First-principles data

At the DFT-PBEsol level, TaTiMo2Si4 (Pm) shows a volume of the conventional unit cell of 114.7 Å³, a number of atoms in the cell of 8 and a volume per atom of 14.33 Å³.
According to HSE12+SOC, GeTiZn<sub>2</sub> (C2/m, monoclinic) has a volume of the conventional unit cell of 118.2 Å³, a number of atoms in the cell of 8 and a volume per atom of 14.78 Å³.
At the DFT-PBE level, DyInPd (P-62m, hexagonal) shows a volume of the conventional unit cell of 198.7 Å³, a number of formula units Z of 3 and a volume per atom of 22.08 Å³.
At the DFT-r2SCAN level, Cl<sub>6</sub>In<sub>2</sub>PbSr (R3, rhombohedral) shows a volume of the conventional unit cell (hexagonal axes, Z = 3) of 1010 Å³.
According to DFT-r2SCAN, zinc-blende InSb has a volume of the conventional unit cell of 282.1 Å³ and a number of formula units Z of 4.
At the PET-MAD-S 1.6 (machine-learned potential) level, AlAs<sub>2</sub>Bi<sub>2</sub>GaIn<sub>2</sub> (Pmm2, orthorhombic) shows a volume of the conventional unit cell of 240.6 Å³ and a number of formula units Z of 1.
At the DFT-r2SCAN level, BaO (P6<sub>3</sub>/mmc, hexagonal) shows a volume of the conventional unit cell (Z = 2) of 99.38 Å³ and a volume per atom of 24.84 Å³.
According to EAM (force field), Fe4NiPt3 (I4/mmm) has a volume of the conventional unit cell (Z = 2) of 196.6 Å³.